Simulation summary

Sr2OTe (Cmcm) was studied in SevenNet-l3i5 (machine-learned potential), where its volume of the unit cell (16 atoms) equals 463.5 Å³.
Within DFT-PBEsol, Ca2AsI (R3m) is found to have a conventional cell volume (hexagonal axes) of 364.9 Å³ and a number of atoms in the cell of 12.
TaP (I41md) was studied in PET-MAD-S 1.6+D3(BJ) (machine-learned potential), where its volume of the unit cell equals 123.3 Å³, its number of formula units Z equals 4 and its volume per atom equals 15.42 Å³.
FeB4 (P63/mmc) was studied in PET-OMat-S (machine-learned potential), where its volume of the conventional unit cell (10 atoms) equals 71.25 Å³ and its volume per atom equals 7.125 Å³.
TaHfB4 (P6/mmm) was studied in SevenNet-l3i5 (machine-learned potential), where its cell volume V (6 atoms) equals 57.47 Å³.
Within DFT-PBEsol, AlRu (I41/amd) is found to have a unit cell volume (8 atoms) of 109.2 Å³ and a volume per atom of 13.65 Å³.
wulfenite (MoPbO4) was studied in PET-OMat-S (machine-learned potential), where its conventional cell volume (Z = 4) equals 372.3 Å³.
PdMg4 (I41/a) was studied in DFT (r2SCAN), where its unit cell volume (Z = 4) equals 416.2 Å³.
Bi2Hg2Sr (I41/amd) was studied in DFT (r2SCAN), where its unit cell volume (20 atoms) equals 741.6 Å³.
Within DFT-PBE, ordered Co2Hf0.5Zr0.5Si2 (C2/m) is found to have a volume of the unit cell of 268.8 Å³, a number of atoms in the cell of 20 and a volume per atom of 13.44 Å³.
Within vdW-DF-C09, cubic ZrBaO3 is found to have a cell volume (Z = 1) of 73.64 Å³.
Within DFT-PBEsol, NiCoPd (P3m1) is found to have a unit cell volume (3 atoms) of 36.13 Å³.
WGeO4 (Pnna) was studied in CHGNet 0.3.0 (machine-learned potential), where its conventional cell volume (24 atoms) equals 330.4 Å³.
Ni2CoFe3 (Pmmm) was studied in DFT-PBEsol, where its unit cell volume (6 atoms) equals 64.61 Å³.
Within r2SCAN+SOC, Al4Zn3Ba (P4/mmm) is found to have a volume of the conventional unit cell (8 atoms) of 161.5 Å³.
AlAg (P4/mmm) was studied in DFT (r2SCAN), where its cell volume (Z = 1) equals 32.95 Å³ and its volume per atom equals 16.48 Å³.
Within DFT (r2SCAN), MnFe6As (I4/mmm) is found to have a cell volume (16 atoms) of 194.4 Å³.
Within PET-OMat-S (machine-learned potential), AuCa2P (Fm-3m) is found to have a unit cell volume of 370.1 Å³ and a number of atoms in the cell of 16.
Within MACE-MPA-0 (machine-learned potential), AlGaNP (R3m) is found to have a volume of the conventional unit cell (hexagonal axes, Z = 3) of 190.7 Å³.
Within DFT (r2SCAN), Nb2RuAl3 (P63/mmc) is found to have a volume of the unit cell of 185.4 Å³ and a number of formula units Z of 2.
Within PET-OMAD-S (machine-learned potential), YZrAs (P4/nmm) is found to have a volume of the conventional unit cell of 129.4 Å³ and a number of atoms in the cell of 6.
BePt8Ir8Si7 (F-43m) was studied in DFT (r2SCAN), where its volume of the unit cell equals 1417 Å³, its number of formula units Z equals 4 and its volume per atom equals 14.76 Å³.
Within hybrid DFT (HSE06), Sc4GaPS2 (P2/m) is found to have a cell volume V (Z = 1) of 149.9 Å³ and a volume per atom of 18.74 Å³.
Within DFT (r2SCAN), diaspore (AlO(OH)) (Pnma) is found to have a unit cell volume (16 atoms) of 117.4 Å³.